## Ge3 Se2 Sn1 Te2 [P4mm, no. 99]
DFT-PBEsol results
heat of formation: -0.20 eV per atom

## MgHg2Te3 [Cmc21]
HSE06 + SOC results
carrier concentration n = p in the undoped material at 600 K: 2.9e+15 per cm³
carrier concentration n = p in the undoped material at 900 K: 8.8e+16 per cm³

## titanium orthosilicate [F-43m, no. 216], antisite titanium on the silicon sublattice (Ti<sub>Si</sub>), in the growth that favours it most
r2SCAN with HSE06 band edges results
E<sub>form</sub> at the VBM (q = 0): 0.46 eV
E<sub>form</sub> at the VBM (q = -1): 5.86 eV

## Al2 Au1 Cu1 O4 [P-6m2, no. 187], at 4 GPa
DFT-PBEsol results
remark: without LO-TO splitting
highest Γ-point phonon frequency: 822 cm⁻¹